First-principles data

Within r²SCAN, orthorhombic CaPdAs$_2$ (space group Cmcm, #63) is found to have a free-carrier plasma energy without interband screening of 4.93 eV, a lowest principal unscreened plasma frequency of 2.77 eV, a lowest plasmon energy ħω_pl of 15.35 eV, a −ε$_1$/ε$_2$ at 633 nm of 0.49, a percentage of solar radiation absorbed by an opaque slab of 42 % and a daylight transmittance of a 10 nm film of 47 %.
Within r²SCAN, tetragonal Y$_2$Pt$_3$GeSi$_4$ (space group P$\bar{4}$m2, #115) is found to have a free-carrier plasma energy without interband screening of 4.24 eV, a lowest principal unscreened plasma frequency of 2.72 eV, a lowest plasmon energy ħω_pl of 17.77 eV, a percentage of solar radiation absorbed by an opaque slab of 43 %, a daylight transmittance of a 10 nm film of 23 % and a hyperbolic bandwidth of 0.00 eV.
tetragonal Sr$_2$FeTcO$_6$ (space group I4/m, #87) was studied in r2SCAN+U, where its free-carrier plasma energy without interband screening equals 2.11 eV, its lowest plasmon energy ħω_pl equals 0.91 eV, its width of the transparent window on the high-energy side of the plasmon equals 0.61 eV, its percentage of solar radiation absorbed by an opaque slab equals 77 %, its daylight transmittance of a 10 nm film equals 82 % and its hyperbolic bandwidth equals 0.00 eV.
ThCr2Si2-type PrCo2Si2 (space group I4/mmm) was studied in r²SCAN, where its free-carrier plasma energy without interband screening equals 3.80 eV, its lowest plasmon energy ħω_pl equals 16.48 eV, its percentage of solar radiation absorbed by an opaque slab equals 49 %, its daylight transmittance of a 10 nm film equals 37 % and its mean imaginary dielectric constant ε₂ due to interband transitions at wavelengths of 800 to 2500 nm equals 22.
Y2Ru3RhSi4 (space group P-4m2) was studied in r²SCAN, where its free-carrier plasma energy without interband screening equals 4.53 eV, its lowest principal unscreened plasma frequency equals 4.06 eV, its lowest plasmon energy ħω_pl equals 18.08 eV, its percentage of solar radiation absorbed by an opaque slab equals 47 %, its daylight transmittance of a 10 nm film equals 28 % and its hyperbolic bandwidth equals 0.00 eV.
Within r²SCAN, tetragonal Ti$_2$MnAl (space group P4/mmm, #123) is found to have a free-carrier plasma energy without interband screening of 2.44 eV, a lowest plasmon energy ħω_pl of 16.33 eV, a percentage of solar radiation absorbed by an opaque slab of 44 %, a daylight transmittance of a 10 nm film of 12 %, a hyperbolic bandwidth of 0.00 eV and a mean imaginary dielectric constant ε₂ due to interband transitions at wavelengths of 800 to 2500 nm of 26.
LaFe2Ga2B (space group P4/mmm) was studied in r²SCAN, where its free-carrier plasma energy without interband screening equals 2.00 eV, its lowest plasmon energy ħω_pl equals 14.43 eV, its percentage of solar radiation absorbed by an opaque slab equals 48 %, its daylight transmittance of a 10 nm film equals 27 % and its mean imaginary dielectric constant ε₂ due to interband transitions at wavelengths of 800 to 2500 nm equals 33.
orthorhombic Li$_9$Ge$_4$ (space group Cmcm, #63) was studied in r²SCAN, where its free-carrier plasma energy without interband screening equals 3.82 eV, its lowest principal unscreened plasma frequency equals 3.31 eV, its lowest plasmon energy ħω_pl equals 13.39 eV, its percentage of solar radiation absorbed by an opaque slab equals 53 % and its hyperbolic bandwidth equals 0.00 eV.
Within r²SCAN, V2Rh5Pt5 (space group C2/m) is found to have a free-carrier plasma energy without interband screening of 3.66 eV, a lowest principal unscreened plasma frequency of 3.12 eV, a −ε$_1$/ε$_2$ at 633 nm of 0.53, a percentage of solar radiation absorbed by an opaque slab of 24 %, a daylight transmittance of a 10 nm film of 8 % and a hyperbolic bandwidth of 0.00 eV.
trigonal Pd$_3$Zn$_2$Al (space group P$\bar{3}$m1, #164) was studied in r²SCAN, where its free-carrier plasma energy without interband screening equals 7.82 eV, its lowest principal unscreened plasma frequency equals 7.65 eV, its lowest plasmon energy ħω_pl equals 15.51 eV, its −ε$_1$/ε$_2$ at 633 nm equals 1.9, its percentage of solar radiation absorbed by an opaque slab equals 25 % and its daylight transmittance of a 10 nm film equals 56 %.
Within r²SCAN, tetragonal La$_3$Pd$_2$Si$_2$N$_3$ (space group I4/mmm, #139) is found to have a free-carrier plasma energy without interband screening of 3.72 eV, a lowest principal unscreened plasma frequency of 2.47 eV, a lowest plasmon energy ħω_pl of 11.69 eV, a percentage of solar radiation absorbed by an opaque slab of 60 %, a daylight transmittance of a 10 nm film of 56 % and a hyperbolic bandwidth of 0.00 eV.
Within r²SCAN, V2MoRu3 (space group P4/mmm) is found to have a free-carrier plasma energy without interband screening of 4.66 eV, a lowest principal unscreened plasma frequency of 2.64 eV, a lowest plasmon energy ħω_pl of 10.65 eV, a percentage of solar radiation absorbed by an opaque slab of 34 %, a daylight transmittance of a 10 nm film of 10 % and a hyperbolic bandwidth of 0.00 eV.
monoclinic Rb$_2$Pb$_2$PaS$_6$ (space group C2/m, #12) was studied in r2SCAN+rVV10, where its free-carrier plasma energy without interband screening equals 1.80 eV, its lowest principal unscreened plasma frequency equals 0.21 eV, its lowest plasmon energy ħω_pl equals 0.89 eV, its width of the transparent window on the high-energy side of the plasmon equals 0.00 eV, its percentage of solar radiation absorbed by an opaque slab equals 79 % and its daylight transmittance of a 10 nm film equals 82 %.
Within r²SCAN, AgZn15 (space group P-6m2) is found to have a free-carrier plasma energy without interband screening of 7.31 eV, a lowest principal unscreened plasma frequency of 6.97 eV, a lowest plasmon energy ħω_pl of 11.80 eV, a −ε$_1$/ε$_2$ at 633 nm of 0.41, a percentage of solar radiation absorbed by an opaque slab of 22 % and a daylight transmittance of a 10 nm film of 7 %.
Within r²SCAN, orthorhombic Fe$_2$Rh (space group Cmmm, #65) is found to have a free-carrier plasma energy without interband screening of 4.76 eV, a lowest principal unscreened plasma frequency of 4.69 eV, a percentage of solar radiation absorbed by an opaque slab of 40 %, a daylight transmittance of a 10 nm film of 17 %, a hyperbolic bandwidth of 0.00 eV and a mean imaginary dielectric constant ε₂ due to interband transitions at wavelengths of 800 to 2500 nm of 39.
cubic VWMoRu (space group F$\bar{4}$3m, #216) was studied in r²SCAN, where its free-carrier plasma energy without interband screening equals 5.52 eV, its lowest plasmon energy ħω_pl equals 10.70 eV, its percentage of solar radiation absorbed by an opaque slab equals 35 %, its daylight transmittance of a 10 nm film equals 11 % and its mean imaginary dielectric constant ε₂ due to interband transitions at wavelengths of 800 to 2500 nm equals 47.
Within r²SCAN, TaW5Mo6 (space group Immm) is found to have a free-carrier plasma energy without interband screening of 6.53 eV, a lowest principal unscreened plasma frequency of 6.36 eV, a lowest plasmon energy ħω_pl of 12.35 eV, a −ε$_1$/ε$_2$ at 633 nm of 0.05, a percentage of solar radiation absorbed by an opaque slab of 36 % and a daylight transmittance of a 10 nm film of 19 %.
rhombohedral SrCa$_2$YAu$_4$ (space group R$\bar{3}$m, #166) was studied in r²SCAN, where its free-carrier plasma energy without interband screening equals 4.88 eV, its lowest principal unscreened plasma frequency equals 4.44 eV, its lowest plasmon energy ħω_pl equals 10.95 eV, its −ε$_1$/ε$_2$ at 633 nm equals 1.2, its percentage of solar radiation absorbed by an opaque slab equals 33 % and its daylight transmittance of a 10 nm film equals 62 %.
Within r²SCAN, cubic Ti$_3$InO (space group Pm$\bar{3}$m, #221) is found to have a free-carrier plasma energy without interband screening of 3.89 eV, a lowest plasmon energy ħω_pl of 8.40 eV, a percentage of solar radiation absorbed by an opaque slab of 45 %, a daylight transmittance of a 10 nm film of 19 % and a mean imaginary dielectric constant ε₂ due to interband transitions at wavelengths of 800 to 2500 nm of 22.
Within r2SCAN+rVV10, Tl3Ca2CeSe6 (space group C2/m, No. 12) is found to have a free-carrier plasma energy without interband screening of 1.71 eV, a lowest principal unscreened plasma frequency of 1.56 eV, a lowest plasmon energy ħω_pl of 9.01 eV, a percentage of solar radiation absorbed by an opaque slab of 74 %, a daylight transmittance of a 10 nm film of 62 % and a hyperbolic bandwidth of 0.00 eV.
Within r²SCAN, cubic MgPtCuIn (space group F$\bar{4}$3m, #216) is found to have a free-carrier plasma energy without interband screening of 7.97 eV, a lowest plasmon energy ħω_pl of 12.44 eV, a −ε$_1$/ε$_2$ at 633 nm of 1.2, a percentage of solar radiation absorbed by an opaque slab of 26 %, a daylight transmittance of a 10 nm film of 45 % and a mean imaginary dielectric constant ε₂ due to interband transitions at wavelengths of 800 to 2500 nm of 18.
Within r²SCAN, hexagonal CrIr$_3$ (space group P6$_3$/mmc, #194) is found to have a free-carrier plasma energy without interband screening of 6.35 eV, a lowest principal unscreened plasma frequency of 6.02 eV, a percentage of solar radiation absorbed by an opaque slab of 35 %, a daylight transmittance of a 10 nm film of 7 %, a hyperbolic bandwidth of 0.00 eV and a mean imaginary dielectric constant ε₂ due to interband transitions at wavelengths of 800 to 2500 nm of 34.
Within r²SCAN, YIr2Al10 (space group Cmcm) is found to have a free-carrier plasma energy without interband screening of 2.73 eV, a lowest principal unscreened plasma frequency of 2.36 eV, a lowest plasmon energy ħω_pl of 17.39 eV, a percentage of solar radiation absorbed by an opaque slab of 40 %, a daylight transmittance of a 10 nm film of 14 % and a hyperbolic bandwidth of 0.00 eV.
tetragonal Ca$_2$MgZn$_4$Ge$_3$ (space group P$\bar{4}$m2, #115) was studied in r²SCAN, where its free-carrier plasma energy without interband screening equals 3.65 eV, its lowest principal unscreened plasma frequency equals 1.54 eV, its lowest plasmon energy ħω_pl equals 13.66 eV, its percentage of solar radiation absorbed by an opaque slab equals 47 %, its daylight transmittance of a 10 nm film equals 20 % and its hyperbolic bandwidth equals 0.54 eV.
Within r²SCAN, tetragonal Ba$_2$RhPt$_3$As$_4$ (space group P$\bar{4}$m2, #115) is found to have a free-carrier plasma energy without interband screening of 4.16 eV, a lowest principal unscreened plasma frequency of 1.71 eV, a lowest plasmon energy ħω_pl of 12.96 eV, a −ε$_1$/ε$_2$ at 633 nm of 0.33, a percentage of solar radiation absorbed by an opaque slab of 47 % and a daylight transmittance of a 10 nm film of 43 %.
Within r²SCAN, tetragonal TaNi$_{12}$Si$_3$ (space group P4/mmm, #123) is found to have a free-carrier plasma energy without interband screening of 2.19 eV, a lowest principal unscreened plasma frequency of 1.28 eV, a lowest plasmon energy ħω_pl of 19.36 eV, a −ε$_1$/ε$_2$ at 633 nm of 0.26, a percentage of solar radiation absorbed by an opaque slab of 37 % and a daylight transmittance of a 10 nm film of 18 %.
orthorhombic TiRuRhIr (space group Pmmm, #47) was studied in r²SCAN, where its free-carrier plasma energy without interband screening equals 6.72 eV, its lowest principal unscreened plasma frequency equals 6.34 eV, its lowest plasmon energy ħω_pl equals 12.01 eV, its percentage of solar radiation absorbed by an opaque slab equals 32 %, its daylight transmittance of a 10 nm film equals 9 % and its hyperbolic bandwidth equals 0.00 eV.
Within r²SCAN, orthorhombic Sc$_6$Rh$_2$Sn (space group Immm, #71) is found to have a free-carrier plasma energy without interband screening of 1.54 eV, a lowest plasmon energy ħω_pl of 13.09 eV, a −ε$_1$/ε$_2$ at 633 nm of 0.08, a percentage of solar radiation absorbed by an opaque slab of 45 %, a daylight transmittance of a 10 nm film of 29 % and a hyperbolic bandwidth of 0.00 eV.
Within r²SCAN, Ni2Rh4GaAl (space group P4/mmm) is found to have a free-carrier plasma energy without interband screening of 4.53 eV, a lowest plasmon energy ħω_pl of 19.25 eV, a percentage of solar radiation absorbed by an opaque slab of 39 %, a daylight transmittance of a 10 nm film of 16 %, a hyperbolic bandwidth of 0.00 eV and a mean imaginary dielectric constant ε₂ due to interband transitions at wavelengths of 800 to 2500 nm of 26.
Within r²SCAN, tetragonal MoNi$_4$Pd$_3$ (space group I4/mmm, #139) is found to have a free-carrier plasma energy without interband screening of 3.72 eV, a lowest principal unscreened plasma frequency of 3.37 eV, a −ε$_1$/ε$_2$ at 633 nm of 0.38, a percentage of solar radiation absorbed by an opaque slab of 28 %, a daylight transmittance of a 10 nm film of 12 % and a hyperbolic bandwidth of 0.00 eV.
Within r²SCAN, tetragonal SrPd$_2$Zn$_9$ (space group I4$_1$/amd, #141) is found to have a free-carrier plasma energy without interband screening of 3.84 eV, a lowest principal unscreened plasma frequency of 3.75 eV, a lowest plasmon energy ħω_pl of 11.81 eV, a −ε$_1$/ε$_2$ at 633 nm of 0.84, a percentage of solar radiation absorbed by an opaque slab of 27 % and a daylight transmittance of a 10 nm film of 27 %.
tetragonal LaRhIrP$_2$ (space group P4/nmm, #129) was studied in r²SCAN, where its free-carrier plasma energy without interband screening equals 3.28 eV, its lowest principal unscreened plasma frequency equals 2.29 eV, its lowest plasmon energy ħω_pl equals 17.94 eV, its percentage of solar radiation absorbed by an opaque slab equals 50 %, its daylight transmittance of a 10 nm film equals 33 % and its hyperbolic bandwidth equals 0.00 eV.